First-principles data

According to GGA-PBEsol, GdRuPd (Imma) has a unit-cell volume (Z = 4) of 213.4 Å³ and a volume per atom of 17.78 Å³.
At the GGA-PBE level, Cu2NiSn (Cmcm) shows a volume of the unit cell of 223.8 Å³ and a number of atoms in the cell of 16.
At the r²SCAN level, BaGa2As2 (P2/m) shows a volume of the conventional unit cell of 520.6 Å³, a number of atoms in the cell of 20 and a volume per atom of 26.03 Å³.
At the r²SCAN+rVV10 level, thortveitite-type In2Ge2O7 (C2/m) shows a volume of the unit cell (22 atoms) of 283.0 Å³ and a volume per atom of 12.86 Å³.
At the r²SCAN level, Rb3Ba10Cu2Nb15O50 (P2/m) shows a unit cell volume of 1201 Å³, a number of formula units Z of 1 and a volume per atom of 15.01 Å³.
At the GGA-PBE level, Tl3NbSe4 (I-43m) shows a cell volume V of 519.9 Å³ and a number of atoms in the cell of 16.
According to r²SCAN, Ba2AgIn4Al3 (P-4m2) has a unit cell volume of 266.8 Å³ and a number of formula units Z of 1.
According to LAK, VW2 (P-3m1) has a volume of the conventional unit cell (3 atoms) of 46.78 Å³.
At the r²SCAN+rVV10 level, LiCuSc2Se4 (C2/m) shows a cell volume of 311.8 Å³, a number of atoms in the cell of 16 and a volume per atom of 19.49 Å³.
According to GGA-PBEsol, CoPdSi2 (P4mm) has a cell volume (Z = 1) of 49.89 Å³.
At the r²SCAN+rVV10 level, Ga2Te5 (I4/m) shows a volume of the unit cell (14 atoms) of 439.7 Å³.
At the MACE-MPA-0 (machine-learned potential) level, YLuO3 (P3m1) shows a unit cell volume of 66.34 Å³, a number of formula units Z of 1 and a volume per atom of 13.27 Å³.
At the SCAN level, tetragonal rutile tin(IV) oxide shows a cell volume of 72.70 Å³, a number of atoms in the cell of 6 and a volume per atom of 12.12 Å³.
At the GGA-PBE level, TaNbCS (Imm2) shows a unit cell volume (8 atoms) of 107.9 Å³.
According to SevenNet-l3i5 (machine-learned potential), dicobalt silicate (Fd-3m) has a unit-cell volume of 554.3 Å³ and a number of atoms in the cell of 56.
At the PET-OMat-S (machine-learned potential) level, KMg2Cd2As3 (R-3m) shows a cell volume V (hexagonal axes, Z = 3) of 635.1 Å³ and a volume per atom of 26.46 Å³.
According to SevenNet-0 (machine-learned potential), SiSnO4 (Pmn2_1) has a unit cell volume of 122.7 Å³ and a number of formula units Z of 2.
At the r²SCAN+rVV10 level, ScIrRuB2 (I-4m2) shows a volume of the conventional unit cell (10 atoms) of 121.2 Å³.
At the HSE03 level, Pd4AgAl5 (P4/mmm) shows a volume of the unit cell of 146.8 Å³, a number of formula units Z of 1 and a volume per atom of 14.68 Å³.
According to LDA, CrFeCoCd (F-43m) has a volume of the conventional unit cell of 208.6 Å³ and a number of atoms in the cell of 16.
At the GGA-PBEsol level, AgAl (P2/m) shows a unit cell volume (6 atoms) of 97.06 Å³.
At the r²SCAN level, La8PdIn2 (Immm) shows a cell volume V (22 atoms) of 705.1 Å³.
According to r²SCAN, GaGeP (P3m1) has a unit cell volume of 126.8 Å³ and a number of atoms in the cell of 6.
According to r²SCAN+rVV10, inverse spinel dimagnesium titanate (Imma) has a unit-cell volume (Z = 4) of 297.6 Å³.